Calculated properties

Crystal; Symmetry; Functional; Remark; Total magnetic moment [μB per formula unit]
HfZrOs4; P-3m1; DFT-r2SCAN; -; 0.00
Mg3Mn2VO6; C2/m; PBE+U; -; 0.00
ZnMnFe2O6; R3; DFT-PBE; -; 0.00
Bi4Au2O9; P-421c; DFT-r2SCAN; -; 0.00
HgPtF6; R-3; DFT-r2SCAN; -; 0.00
MnCoPd3Fe3; Pmm2; SCAN; another spin order may be lower; 15.91
KNaO; Cmcm; r2SCAN+rVV10; -; 0.00
Lu3BiO6; Ibca; DFT-r2SCAN; -; 0.00